{"compound": "Sr₇Hf(BO₃)₆", "space_group": "No. 148", "method": "r2SCAN meta-GGA", "average Bader volume per Sr atom [Å3]": 16.9, "average Bader volume per Hf atom [Å3]": 9.8, "average Bader volume per B atom [Å3]": 1.6, "average Bader volume per O atom [Å3]": 15.9}
{"compound": "LiAgCu2O2", "space_group": "Ibam", "method": "r2SCAN meta-GGA", "average Bader volume per Li atom [Å3]": 3.0, "average Bader volume per Ag atom [Å3]": 17.2, "average Bader volume per Cu atom [Å3]": 13.6, "average Bader volume per O atom [Å3]": 12.4}
{"compound": "KCaCl₃", "space_group": "No. 63", "method": "r²SCAN+rVV10", "average Bader volume per K atom [Å3]": 20.6, "average Bader volume per Ca atom [Å3]": 13.0, "average Bader volume per Cl atom [Å3]": 33.6}
{"compound": "La2NiPdGe4", "space_group": "Amm2", "method": "r2SCAN meta-GGA", "average Bader volume per La atom [Å3]": 22.1, "average Bader volume per Ni atom [Å3]": 14.7, "average Bader volume per Pd atom [Å3]": 20.0, "average Bader volume per Ge atom [Å3]": 20.8}